DFT results

CrOF in P-3, scheme: MBD-FI, parts: layers by HSE06+MBD-FI (on r2SCAN+U+rVV10's structures, with its gain from restacking) => exfoliation energy E_exf from HSE06 with the MBD-FI dispersion correction 16.6 meV/Å^2